Computed values

Calculations on triclinic C24H18N6 (P-1, no. 2) with PET-OMAD-S+D3(BJ) (machine-learned potential) yield a conventional cell volume of 465.6 Å³ and a number of formula units Z of 1.